When WC/H-terminated diamond(110) is calculated with r2SCAN with HSE06 band edges (remark: this method failed its lab check), the electron barrier is 4.85 eV and the hole barrier is 0.45 eV. When F6LaW [Fm-3m, No. 225] (constrained to the ScWF6 lattice) is calculated with PBEsol, the lowest optical phonon at the zone centre (negative if imaginary) is -193.2 cm⁻¹. We ran PET-OMat-S+D3(BJ) (machine-learned potential) on Cl3Tl [C2/m, No. 12] and found that its formation energy is -0.97 eV per atom. Measurements on it find a formation enthalpy of -315 kJ/mol (YCl3 type). When Sn4S5 [I4/m] is calculated with r2SCAN+rVV10, the absorption of a small sphere in water (400 to 700 nm) is 7.9 μm²/μm³ and the absorption of a small sphere in water (700 to 1350 nm) is 12 μm²/μm³. We ran r²SCAN on O8OsRaSr2 [P2/m, No. 10] and found that its formation energy is -2.07 eV per atom. We ran PBEsol on NaTe [P-1, No. 2] and found that its lowest optical phonon at the zone centre (negative if imaginary) is 61.24 cm⁻¹. We ran r2SCAN+rVV10 with HSE06 band edges on a BaWO4(001) [I4_1/a]/Cu2HgGeS4(001) [I-42m] junction and found that its valence offset (film less substrate) is -3.30 eV and its conduction offset (film less substrate) is 1.83 eV. When Mg2Rh5P3 [Cmc21] is calculated with r²SCAN, the states at the Fermi level per eV per atom of its element (Rh 4d) is 0.36 and the states at the Fermi level per eV per atom of its element (P 3p) is 0.23. When C3Sr2 [C2/m, No. 12] is calculated with HSE06, the calculated least direct gap is 1.71 eV and the calculated band gap with spin-orbit coupling is 1.61 eV. When Cs2InO4Tl [I-4, No. 82] is calculated with r²SCAN, the density is 6.28 g/cm³ and the cohesive energy is 3.52 eV/atom. When LaTiNbO6 [C2] is calculated with r²SCAN, the electron effective mass is 5.80 electron masses. When Ag2AlMnSe4 [I-4, No. 82] is calculated with r2SCAN+rVV10, the rms displacement along one axis at 0 K (Ag) is 0.055 Å, the rms displacement along one axis at 0 K (Mn) is 0.052 Å, the rms displacement along one axis at 0 K (Al) is 0.056 Å and the rms displacement along one axis at 0 K (Se) is 0.049 Å. We ran MS-B86bl on TiVSi [P4/nmm] (on the lattice of HfVSi) and found that its density of states within about 0.2 eV of the Fermi level is 0.598 states/eV per atom. When Nb on Ti's site in La2ZnTiO6 [P21/c] is calculated with r2SCAN with HSE06 band edges (remark: further charges may be stable), the zero phonon line (hole capture at charge 0) is 3.86 eV, the relaxation energy (hole capture at charge 0) is 0.91 eV, the mean phonon energy (hole capture at charge 0) is 71 meV, the lower bound on the Huang Rhys factor (hole capture at charge 0) is 12.9 and the emission peak if radiative (hole capture at charge 0) is 2.95 eV. We ran r2SCAN+rVV10 on Ge2Sb2Se5 [P-3m1, No. 164] and found that its shear modulus is 28 GPa and its Young's modulus is 68 GPa. We ran r2SCAN+rVV10 on CdHg2Se3 [Cc, No. 9] and found that its mean on site force constant (Hg) is 66 N/m, its mean on site force constant (Cd) is 86 N/m and its mean on site force constant (Se) is 112 N/m. We ran r2SCAN+rVV10 with HSE06 band edges on Cr on Ti's site in Ba2TiS4 [P21/m] and found that its emission width at 300 K (hole capture at charge -1) is 0.43 eV. When TaTi2 [P6/mmm, No. 191] is calculated with r²SCAN, the magnetic moment is 0.00 μB per atom. We ran r²SCAN on FeRh7 [Fm-3m] and found that its bulk modulus is 265 GPa. We ran r2SCAN with HSE06 band edges on Sr vacancy in SrTiO3 [Imma] (in the growth that favours it most) (remark: By its imaginary polar vibration the perfect crystal would distort at 0 K, and these numbers are for the undistorted form) and found that its formation energy with Fermi level at valence band top (charge +2) is 2.68 eV, its formation energy with Fermi level at valence band top (charge 0) is 3.81 eV and its formation energy with Fermi level at valence band top (charge -2) is 4.58 eV. We ran HSE06+SOC on KSbSn [P6_3mc, No. 186] and found that its undoped conductivity over relaxation time (300 K) is 9.6e-06 ×10¹⁸ per Ω m s, its undoped conductivity over relaxation time (600 K) is 0.013 ×10¹⁸ per Ω m s and its undoped conductivity over relaxation time (900 K) is 0.19 ×10¹⁸ per Ω m s. When La2Mg16Al [R3m] is calculated with r²SCAN, the interband ε2 (3 eV) is 10 and the interband ε2 (5 eV) is 1.7. When ordered MoSe0.5S1.5 [P3m1, No. 156] is calculated with r²SCAN, the powder d is 12.0 pm/V, the largest d with pump and harmonic polarised alike is 23.4 pm/V and the Miller ratio is 0.009 pm/V. When glassy S-P-Sb (13 at.% P and 8 at.% Sb, balance S) is calculated with r2SCAN+rVV10 (remark: a learned potential made the glass; this method failed its lab check; its conductivities tend to be low), the Allen-Feldman thermal conductivity (600 K) is 0.168 W/(m K).